Simulation summary

Crystal & Space group & Method & Result \\
\hline
Ag2 B1 Ga1 S4 & I$\bar{4}$, #82 & r²SCAN & NLO coefficient d$_{powder}$ 20.0 pm/V; largest nonlinear optical coefficient d with fundamental and second harmonic polarised in the same direction 27.3 pm/V; nonlinear optical Miller delta δ$_M$ 0.110 pm/V \\
cubic cesium lithium molybdate & - & r²SCAN & NLO coefficient d$_{powder}$ 1.15 pm/V; largest nonlinear optical coefficient d with fundamental and second harmonic polarised in the same direction 1.57 pm/V; refractive index (RI) 1.57; nonlinear optical Miller delta δ$_M$ 0.366 pm/V \\